Calculated properties

Crystal, Space group, Case, Method, Remark, Surface energy per unit area [J m-2]
Ta2CoB2, P4/mbm, (110) surface, GGA-PBEsol, -, 3.4
orthorhombic Ca2PdZn2, #71, "(101) face, terminated by half a plane of Zn, with Ca beneath", r²SCAN, -, 0.9
tetragonal MgRuGa, #107, "(110) face, film thickness 9.0 Å", PET-MAD-S 1.6 (machine-learned potential), -, 1.6
tetragonal Hf2IrN2, #139, (112) face, GGA-PBEsol, -, 2.2
tetragonal Li2O, #136, "(001) face, film thickness 12.2 Å", rigid-ion Morse (force field), -, 1.0
rhombohedral PbHfO3, #148, "(11-20) face, film thickness 5.6 Å", GGA-PBEsol, -, 0.8
triclinic Cs2Al2OSe3, #2, (110) face, r²SCAN, -, 0.1
monoclinic CaLaAgTe3, #11, "(110) face, film thickness 7.7 Å", HSE12s, doubtful: it includes the strain energy of another functional's geometry, 0.5